Mg2CoF6 (magnesium cobalt fluoride) (R3), at T = 600 K by r2SCAN+U => Λ_median of heat-carrying phonons 13 nm, median heat-carrier speed 3.0 km/s, median relaxation time of heat-carrying phonons 3.8 ps
RbScC2S6 (R-3) by r2SCAN meta-GGA (remark: doubtful) => electron effective mass 0.77 mₑ
La3AsP2 (I4/mmm) by r2SCAN+rVV10 => total solar absorptance of an opaque surface 66 %, VLT (10 nm film) 48 %, hyperbolic window width 0.00 eV, mean imaginary dielectric constant ε₂ due to interband transitions at wavelengths of 800 to 2500 nm 9.3
Y2Sc3Si4 (P21/c) by r2SCAN meta-GGA => plasma energy ħω_p 2.06 eV, rms electron group velocity at EF 2.10 ×10⁵ m/s, bulk resistivity × electron mean free path 25.6 ×10⁻¹⁶ Ω m², plasma frequency along the direction where it is lowest 1.56 eV, maximum plasma frequency 2.28 eV, resistivity scaling figure of merit ρλ for the best axis 20.6 ×10⁻¹⁶ Ω m²
LaFe2SiN (Cmcm) by r2SCAN meta-GGA => occupation n_3p per Si atom 3.2, DOS-weighted average of E − EF over occupied Si 3p states -3.10 eV, occupation n_2p per N atom 4.1, DOS-weighted average of E − EF over occupied N 2p states -3.88 eV
HfCuAu intermetallic (I4mm) by r2SCAN meta-GGA => avg. Bader charge (Hf) 1.64 e, avg. Bader charge (Cu) -0.41 e, avg. Bader charge (Au) -1.23 e
Zr2TiNi2Pd2As4 (Pm) by r2SCAN meta-GGA => Zr 4d partial density of states at the Fermi level per eV per Zr atom 0.24, Ti 3d partial density of states at the Fermi level per eV per Ti atom 0.43, Ni 3d partial density of states at the Fermi level per eV per Ni atom 0.19, Pd 4d partial density of states at the Fermi level per eV per Pd atom 0.081, As 4s partial density of states at the Fermi level per eV per As atom 0.005, As 4p partial density of states at the Fermi level per eV per As atom 0.072
Fm-3m LiCl(100) on P63/mmc MoTe2(0001) by r2SCAN+rVV10 => W_sep 0.229 J/m^2, shortest nearest-neighbour distance across the interface 3.57 Å, interface dipole potential 0.0773 eV
Sc6RuTe2 (P-62m) by r2SCAN meta-GGA => real part of the dielectric constant at a wavelength of 633 nm -3.4, imaginary permittivity ε″ at 633 nm 15
Tl2HfCl6 (thallium hafnium chloride) (Fm-3m) by G₀W₀@r2SCAN (with r2SCAN's spin-orbit coupling added) => calculated lowest direct G₀W₀ quasiparticle gap including SOC 6.26 eV, calculated energy of the minimum direct gap above Eg in G₀W₀ with SO coupling 0.02 eV
Cu2InAlS4 (copper indium aluminum sulfide) (I-4) by r2SCAN meta-GGA (remark: signs depend on the cell's orientation) => bare electronic contribution to r51 1.29 pm/V, bare electronic contribution to r13 1.28 pm/V, bare electronic contribution to r41 -0.19 pm/V, bare electronic contribution to r63 -0.18 pm/V
Y2(CN2)3 (C2/m), Y_i by r2SCAN with HSE06 band edges => (3+/2+) CTL above the VBM 1.67 eV, (3+/2+) CTL below the CBM 1.90 eV, (2+/+) CTL above the VBM 2.82 eV
LiTiRhSn (F-43m) by DFT-LDA => lowest optical phonon frequency at Γ (imaginary shown as negative) 195.8 cm-1
CrIr5 intermetallic (Cmmm), using the CrCu5 cell parameters by HSE06 hybrid DFT => calculated bandgap 0.0 eV
amorphous Ni52Nb19Si29 (at.%) by r2SCAN meta-GGA (remark: a learned potential made the glass) => harmonic heat capacity at 500 K 0.425 J/(g K), harmonic heat capacity at 600 K 0.430 J/(g K)
C (Immm) by AMSET without the carriers' screening of phonons (r2SCAN's bands fitted to HSE06's, with spin-orbit coupling) => μh (AMSET, 900 K) 40 cm2/V·s, AMSET-predicted Seebeck coefficient α at nh = 10¹⁹ cm⁻³ and T = 900 K 546 μV K⁻¹, AMSET-calculated p-type mobility at 900 K along the axis with the second-highest mobility 42 cm2/V·s, 1/τ_POP (holes, pure crystal, 900 K) 17.5 per ps, polar optical phonon (POP) fraction of intrinsic hole scattering at 900 K 62 %, p-type conductivity at p = 10¹⁹ cm⁻³ and 900 K (AMSET) 15 S/cm
MoCoPt6 intermetallic (C2/m) by r2SCAN meta-GGA (remark: metallic, and in good metals electrons carry most of the heat) => K/μ 2.59, longitudinal wave speed cL 4.62 km/s, S-wave velocity VS 2.33 km/s, average sound speed v_avg 2.62 km/s, Debye temperature θD 317 K, minimum phonon thermal conductivity 0.86 W/(m·K)
galena (PbS) (Fm-3m), O_S, in the growth environment that most promotes this defect by r2SCAN+rVV10 with HSE06 band edges => energy of defect formation with the Fermi level at the gap centre 0.73 eV
KZn4Sb3O12 (R3) by r2SCAN meta-GGA => spontaneous electric polarisation (Ps) 49.8 μC/cm², switching energy barrier ΔE (upper limit) 99.2 meV/atom, polar well depth ΔE per atom (upper bound) 99.2 meV/atom, ideal polarisation reversal field (upper limit) 40.0 MV/cm, E_nonpolar − E_polar 99.2 meV/atom
Rb2TlAlCl6 (rubidium thallium aluminum chloride) (P4/mmm) by DFT (PBEsol) => density of electronic states g(E) within roughly 0.2 eV on either side of the Fermi level 0.108 states/eV per atom
SrIn2As2 (P63/mmc), (10-10) surface by r2SCAN meta-GGA => WF 3.4 eV
Rb5KCl6 (rubidium potassium chloride) (C2/m) by r2SCAN+rVV10 => avg. Bader charge (Rb) 0.85 e, avg. Bader charge (K) 0.86 e, avg. Bader charge (Cl) -0.85 e
SrAu2Te2 (strontium gold telluride) (I41/amd) by r2SCAN+rVV10 => EFG Vzz (Sr) 2.93 ×10²¹ V/m², strontium electric field gradient (EFG) asymmetry parameter 0.00, magnitude of the Sr quadrupole coupling constant 21.6 MHz, maximum strontium nuclear quadrupole resonance (NQR) frequency 3.60 MHz, EFG Vzz (Te) -28.1 ×10²¹ V/m², tellurium electric field gradient (EFG) asymmetry parameter 0.16
CuPd(110) on Y2O3(110) (bixbyite structure) by r2SCAN+rVV10 with HSE06 band edges => barrier height ΦBn 2.83 eV